First-principles data

| crystal | space group | case | theory | remark | result |
|---|---|---|---|---|---|
| TlPdLa(11-21) slab | P-62m, No. 189 | terminated by 2 Pd over 2 La | r²SCAN | - | work function φ 3.20 eV |
| Hf<sub>12</sub>MgN<sub>6</sub>S<sub>12</sub>(0001) slab | P-31m, No. 162 | - | r²SCAN | - | specific surface energy 0.41 J/m² |
| Co<sub>2</sub>SrSi | R-3m, No. 166 | - | r²SCAN | - | mean Bader atomic volume of strontium 21.1 Å^3; mean Bader atomic volume of cobalt 17.2 Å^3; mean Bader atomic volume of silicon 22.1 Å^3 |
| Hf3ZrO8 | I-42m | Zr 3d5/2 core level | HSE | - | BE relative to the VBM 177.98 eV |
| Se4N4 | C2/c | (130) surface | r2SCAN+rVV10 | - | specific surface energy 0.23 J/m² |
| Al<sub>4</sub>RhMg<sub>2</sub>Ge<sub>2</sub> | C2/m, No. 12 | - | MS-PBEl | - | DOS near E<sub>F</sub> (about ±0.4 eV) 0.229 states/eV per atom |
| Zr3Co8Au | P3m1 | - | r²SCAN | - | enthalpy of formation -0.21 eV per atom |
| double perovskite barium indium niobate | - | - | r²SCAN | - | mass density 6.70 g/cm^3; ΔE vs. competing phases -61 meV atom⁻¹; cohesive energy 5.90 eV per atom |
| Al<sub>8</sub>CuLi<sub>7</sub>O<sub>16</sub> | R-3m, No. 166 | - | HSE | - | average volume per atom 8.2 Å³ per atom |
| Ca3FeRhO6 | R-3c | (11-20) surface | r²SCAN | - | specific surface energy 1.06 J/m² |
| AlHf<sub>3</sub>B<sub>8</sub> | P6/mmm, No. 191 | - | r²SCAN | - | r2SCAN electron-phonon resistivity at room temperature in the lowest-resistivity direction 10.47 uOhm cm; r2SCAN electrical resistivity anisotropy ratio (max/min) 1.52; electrical resistivity due to phonon scattering at 77 K, calculated with Ziman's formula and the r2SCAN functional 0.83 uOhm cm; phonon-limited (1/ρ)(dρ/dT) at room temperature from r2SCAN 0.511 % per K; τ<sub>Drude</sub> (300 K, r2SCAN) 25.2 fs; ħω_p (r²SCAN) 4.05 eV |
| C<sub>8</sub>H<sub>6</sub>Br<sub>4</sub> | P2<sub>1</sub>/c, No. 14 | - | r2SCAN+rVV10 | - | average electron effective mass 4.10 m_0 |
| HZO | Pc, No. 7 | Ta<sub>Hf</sub>–Vac<sub>Hf</sub> center, ordered alloy structure | PBE0 | Ta_Hf–v_Hf(-4) may not be converged; Ta_Hf–v_Hf(-5) may not be converged | (5-/4-) defect level above the top of the valence band 5.84 eV |
| AuAg<sub>3</sub>Sr | Cmcm, No. 63 | - | r²SCAN | - | spectral width of the indefinite-permittivity range 0.00 eV; mean imaginary dielectric constant ε₂ due to interband transitions at wavelengths of 800 to 2500 nm 32 |
| Fe2Ge3O8 | C2/m | - | r2SCAN+U shifted to the HSE06 gap | - | refractive index n for 589 nm light polarised nearly normal to the b–c plane 1.94; n<sub>b</sub>(589 nm) 1.96; RI at 589 nm (5° from the c axis) 1.97 |
| AlCdAgTe<sub>3</sub>(105) slab | I-42d, No. 122 | - | r2SCAN+rVV10 | perhaps lowered by a distortion | specific surface energy 0.44 J/m² |
| ZnAgZr | P-6m2, No. 187 | - | r²SCAN | - | real permittivity ε′ at 633 nm -14; imaginary part of the relative permittivity at 633 nm 28 |
| Gd2MgSe4 | Fd-3m | - | r2SCAN+rVV10 | - | Se-site field-gradient asymmetry parameter 0.00 |
| At<sub>2</sub>Br | C2, No. 5 | freestanding sheet, 4-layer | DFT-LDA | - | energy of cleavage 0.16 J/m² |
| Pnma GaO2H(100) on P42/mnm SnO2(110) | - | - | r2SCAN+rVV10 | - | work of separation 1.01 J/m²; shortest distance across the interface 1.00 Å; interfacial dipole -0.29 eV |
| Cs2RbRuO4 | C2 | - | r²SCAN | - | Ru–O nearest-neighbor distance 1.82 Å; Rb–O nearest-neighbor distance 2.75 Å; Cs–O nearest-neighbor distance 2.93 Å |
| AgZrGe<sub>2</sub> | P4/nmm, No. 129 | - | GGA-PBEsol | - | mass density 8.151 g/cm^3; mean distance to the closest neighbouring atom 2.744 Å; lattice parameter a 3.851 Å; unit cell dimension c 9.462 Å; average Ag-site bond length (8 nearest neighbors) 2.726 Å |
| InBi<sub>3</sub>O<sub>7</sub> | C222<sub>1</sub>, No. 20 | p-type conduction | HSE06 + SOC | - | thermoelectric power (TEP) at room temperature with doping of 1e+18 per cubic centimetre 659 μV K⁻¹; thermoelectric power (TEP) at room temperature with doping of 1e+19 per cubic centimetre 516 μV K⁻¹; thermoelectric power (TEP) at room temperature with doping of 1e+20 per cubic centimetre 324 μV K⁻¹; thermoelectric power (TEP) at room temperature with doping of 1e+21 per cubic centimetre 154 μV K⁻¹ |
| chromium(II) hydrazinium sulfate | P-1, No. 2 | - | r2SCAN+rVV10 | - | N–H nearest-neighbor distance 1.02 Å; S–O nearest-neighbor distance 1.47 Å; Cr–O nearest-neighbor distance 2.03 Å |